DFT (r2SCAN) gives ZrHf2YN4 [Imma, orthorhombic] an average partial charge on yttrium by Bader partitioning of 1.78 e, an average partial charge on hafnium by Bader partitioning of 2.15 e, an average partial charge on zirconium by Bader partitioning of 1.88 e and an average partial charge on nitrogen by Bader partitioning of -1.99 e.
DFT (r2SCAN) gives TiScSb [P4/nmm, tetragonal] a largest atomic magnetic moment of 0.67 μ_B, a μ0M of 0.00 T, an abs(P(EF)) of 0.00 % and an energy of the lowest non-ferromagnetic order relative to the ferromagnetic state of -17 meV per magnetic atom.
r²SCAN with HSE06 band edges predicts that a F-site vacancy in Mg2CaSrF8 [I-4, tetragonal] (on the 8g position, fractional coordinates 0.18, 0.75, 0.83) (remark: From another starting structure this defect rearranged the whole cell, so a lower form exists, its energies are upper limits, and its levels may be wrong) has a no-phonon line energy for hole trapping by the defect in charge state 0 of 7.61 eV, a lattice relaxation energy for hole capture by the 0 charge state of 2.58 eV, an average vibrational quantum for hole capture by a center of charge 0 of 36 meV, a lower bound on the Huang–Rhys factor S for hole capture in charge state 0 of 70.8, a classical nonradiative hole-trapping barrier (defect charge 0 before capture) of 2.45 eV and an Eem (radiative h⁺ capture, initial charge 0) of 5.03 eV.
DFT (r2SCAN) gives γ-Zn3P2O8 [P2_1/c, monoclinic] a bulk elastic modulus of 82 GPa.
DFT (PBEsol) gives Ce2O2S [P-3m1] (on the lattice of Sm2O2S) a frequency of the lowest Γ-point optical mode (negative values denote imaginary frequencies) of 116.1 cm^-1.
DFT (r2SCAN) gives NaHg2AlS4 [I-42m] (remark: without LO-TO splitting) an ω_max(Γ) of 441 cm^-1.
DFT (PBEsol) gives AlAgSiSe4 [I-4, tetragonal] (uniaxial [001] strain of +2%, laterally clamped) a frequency of the lowest Γ-point optical mode (negative values denote imaginary frequencies) of 51.90 cm^-1, a mean high-frequency relative permittivity of 7.482, a mean long-wavelength refractive index of 2.735 and a birefringence Δn (ne − no) of -0.022.
r²SCAN+rVV10 with HSE06 band edges predicts that Fm-3m Au(111) on F-43m ZnTe(110) (remark: this method failed a lab check: a barrier's change between two metals on one substrate) has a Schottky barrier Φn of 1.24 eV and a Schottky barrier Φp of 0.792 eV. As measured, Au on ZnTe has a Schottky barrier for holes of 0.65 eV.
r²SCAN+U gives SnNiO3 [R3c, rhombohedral] a Ni root mean square displacement (1D RMSD) at 298 K of 0.063 Å, a Sn root mean square displacement (1D RMSD) at 298 K of 0.054 Å and an O root mean square displacement (1D RMSD) at 298 K of 0.069 Å.
DFT (r2SCAN) predicts that TaLiN2 [C2/c, monoclinic] has an E_coh (SOC) of 5.93 eV/atom.
DFT (r2SCAN) predicts that RuO2 [C2/m, monoclinic] has a total magnetic moment per atom of 0.0 μ_B/atom.
r²SCAN+rVV10 gives PdCo3Te8 [C2/m, monoclinic] a C44 of 32.9 GPa, a C55 of 17.8 GPa, a C66 of 17.6 GPa, a C15 of -0.7 GPa, a C25 of 11.7 GPa and a C35 of -12.9 GPa.
DFT (r2SCAN) gives NdCl3O12 [P6_3/m, hexagonal] a highest polar longitudinal optical phonon frequency of 1297 cm^-1.
r²SCAN+rVV10 gives Bi5La4Ca [Immm, orthorhombic] an unscreened Drude plasma energy of 2.21 eV, a lowest principal unscreened plasma frequency of 1.87 eV, a lowest bulk plasmon energy of 12.24 eV, a solar absorptance at zero transmittance of 63 %, a light transmittance τv of a 10 nm layer of 46 % and a spectral extent of optical hyperbolicity of 0.00 eV.
r²SCAN+rVV10 predicts that C8H4ClNO2 [Pna2_1, orthorhombic] has a principal component of the electric field gradient at the nitrogen site of -6.48 ×10²¹ V/m², an asymmetry parameter of the electric field gradient at N of 0.33, a magnitude of the N quadrupole coupling constant of 3.20 MHz, a highest ν_NQR(N) of 2.67 MHz, a principal component of the electric field gradient at the chlorine site of 35.1 ×10²¹ V/m² and an asymmetry parameter of the electric field gradient at Cl of 0.14.
DFT (r2SCAN) predicts that ZnLi2K3F8 [C2/m, monoclinic] has a hole mass along the b-axis of 26 m₀.